Computed values

r2SCAN predicts that BaSm2PtO5 in P4/mbm has a static ε$_{r}$ of 23.